Simulation summary

When scheelite-type LuVO4 (ion: H, by: interstitial, directions: 3) is calculated with a search for hops corrected in HSE06 (with a learned potential, which alone relaxed some or all structures), the migration barrier for interstitial H in all three directions, by HSE06 is 0.60 eV.